Computed values

According to r2SCAN+rVV10, P63mc MoN(10-10) on R-3m LiPb(10-11) has a shortest interatomic distance across the interface of 1.97 Å.

At the r2SCAN+rVV10 level, cubic VH<sub>2</sub>(111) deposited on tetragonal CdAs<sub>2</sub>(100) (remark: this method failed a lab check: work of separation) shows a separation work of 1.04 J/m2.

According to HSE06, holes in SrGa2O4 [P21/c] (remark: The holes are so heavy that they may hop rather than move in bands, which the calculation assumes) has an absolute Seebeck coefficient S(T = 600 K) at doping level N = 1e+18 cm⁻³ of 811 uV/K, an absolute Seebeck coefficient S(T = 600 K) at doping level N = 1e+19 cm⁻³ of 613 uV/K, an absolute Seebeck coefficient S(T = 600 K) at doping level N = 1e+20 cm⁻³ of 415 uV/K and an absolute Seebeck coefficient S(T = 600 K) at doping level N = 1e+21 cm⁻³ of 221 uV/K.

At the r2SCAN level, intermetallic Pt<sub>7</sub>Ag<sub>4</sub> [C2/m] shows a crystallographic density D<sub>x</sub> of 17.10 g/cm³, a decomposition energy ΔE<sub>d</sub> (compound minus competing phases) of 26 meV per atom, an E<sub>coh</sub> of 4.69 eV/atom and a total density of states (TDOS) at E<sub>F</sub> of 0.74 per eV per atom.

At the r2SCAN+rVV10 with HSE06 band edges level, tetragonal AlGaAs<sub>2</sub>(001) [zincblende (100)] on top of orthorhombic InGaN<sub>2</sub>(100) [wurtzite (11-20)] shows a hole barrier from AlGaAs<sub>2</sub> into InGaN<sub>2</sub> of 0.47 eV and an electron barrier from InGaN<sub>2</sub> into AlGaAs<sub>2</sub> of 0.62 eV.

According to LDA, tungsten sulfide (W<sub>5</sub>S<sub>8</sub>) [C2/m] has a calculated VBM–CBM gap of 0.0 eV.

According to r2SCAN+SOC, holes in Cu3NbSe3S [R3m] has an absolute Seebeck coefficient S(T = 900 K) at doping level N = 1e+18 cm⁻³ of 736 uV/K, an absolute Seebeck coefficient S(T = 900 K) at doping level N = 1e+19 cm⁻³ of 538 uV/K, an absolute Seebeck coefficient S(T = 900 K) at doping level N = 1e+20 cm⁻³ of 343 uV/K and an absolute Seebeck coefficient S(T = 900 K) at doping level N = 1e+21 cm⁻³ of 165 uV/K.

At the r2SCAN level, OsNaAsO<sub>6</sub> [C2] shows an E_above_hull of 50 meV per atom, an E<sub>coh</sub> of 4.56 eV/atom, a crystallographic density D<sub>x</sub> of 5.72 g/cm³ and a formation energy E<sub>f</sub> calculated with spin–orbit coupling (SOC) of -1.330 eV/atom.

According to r2SCAN, V<sub>In</sub>-Sn<sub>In</sub> in ZB indium monophosphide (remark: Sn_In–v_In can rearrange into a lower defect) has a transition level ε(-2/-1) measured from the VBM of 0.48 eV.

According to r2SCAN, Ba6NiAu3 [P21/c] has a calculated VBM–CBM gap of 0.0 eV.

At the r2SCAN+rVV10 level, tetragonal MnPd(110) deposited on tetragonal Co<sub>2</sub>B(110) shows a separation work of 3.55 J/m2, a shortest interatomic distance across the interface of 2.46 Å and a contact potential difference Φ(MnPd) − Φ(Co<sub>2</sub>B) of -0.63 eV.

According to r2SCAN, strontium chromium phosphide (SrCr<sub>2</sub>P<sub>2</sub>) [I4/mmm] has a chromium 3d occupation number per atom of 5.1, an occupied Cr 3d band center relative to the Fermi level of -2.15 eV, a phosphorus 3p occupation number per atom of 4.2 and an occupied P 3p band center relative to the Fermi level of -3.53 eV.

At the r2SCAN+rVV10 level, C5FeO5 [C2/c] (at 1.5 GPa) (remark: doubtful) shows a directional harmonic mean hole mass ⟨1/m<sub>h</sub>*⟩⁻¹ of 5.462 m_e.

At the r2SCAN+rVV10 level, Sn4SeS3 [Pm] (at 300 K) shows a frequency below which phonons contribute 50% of κ<sub>L</sub> of 38 1/cm and a frequency below which phonons contribute 90% of κ<sub>L</sub> of 98 1/cm.

At the r2SCAN+rVV10 level, amorphous Ge<sub>5</sub>As<sub>21</sub>Te<sub>74</sub> (remark: a learned potential made the glass; its conductivities tend to be high) shows a κ<sub>min</sub> (Cahill-Pohl, 300 K) of 0.23 W/m·K, a high-T Cahill-Watson-Pohl minimum thermal conductivity of 0.24 W/m·K, a longitudinal sound speed c<sub>L</sub> of 2.15 km/s and a transverse acoustic velocity of 1.16 km/s.

At the PBEsol level, intermetallic Mg<sub>2</sub>TiCu [I4/mmm] (lattice fixed to that of Mg<sub>2</sub>ZrCu) shows a phonon-limited in-plane resistivity ρ<sub>ab</sub> at room temperature of 45.38 μΩ-cm, a phonon-limited electrical resistivity ρ<sub>c</sub> at room temperature of 57.58 μΩ-cm, an electron-phonon interaction constant lambda of 0.365 and an electron mean free path (EMFP) at room temperature of 5.342 nm.

According to HSE06, PtLaAsO<sub>6</sub> [P312] (remark: without LO-TO splitting) has a highest-frequency Γ mode without LO–TO splitting of 738 1/cm.

According to r2SCAN, sodium rhenium oxide (Na<sub>2</sub>ReO<sub>3</sub>) [P6<sub>3</sub>/mcm] (at a temperature of 300 K) has a force from third-order IFCs as % of that from second-order IFCs at classical thermal displacements of 16, a four-phonon percentage of the total scattering rate of heat-carrying phonons of 12 and a coherences' conductivity κ<sub>C</sub> as a percentage of total lattice thermal conductivity of 8.

According to r2SCAN, amorphous Ta<sub>50</sub>Si<sub>20</sub>N<sub>30</sub> (at.%) (remark: a learned potential made the glass; not converged) has an absolute thermoelectric power at room temperature of -3.3 uV/K.

According to r2SCAN, intermetallic Ag<sub>4</sub>ZnGa<sub>2</sub> [Immm] (remark: elastically unstable) has a C44 of 30.6 GPa, a C55 of -16.1 GPa and a C66 of 24.3 GPa.

At the r2SCAN level, intermetallic FeCoZn [I4mm] shows a saturation magnetisation μ_0M_s of 1.48 T and a spin polarisation at the Fermi level of -62 %.

According to PBEsol+DMFT at 300 K with a fixed double counting, scandium cobalt tin germanide (Sc<sub>3</sub>Co<sub>3</sub>SnGe<sub>2</sub>) [P-62m] (double counting: fixed, kelvin: 300) has a magnetic-ion contribution to the states at the poorer edge of the DMFT gap (0 if there is no gap or a wide band sets it) of 0.00 %.

According to OFR2, titanium palladium germanide (TiPdGe) [F-43m] (remark: doubtful: it includes the strain energy of another functional's geometry) has a ΔH<sub>f</sub> of -0.7 eV/atom.

According to r2SCAN with HSE06 band edges, Rh3Te2 on Si(110) (remark: this method failed its lab check) has an electron barrier height of 0.62 eV and a hole barrier height of 0.50 eV.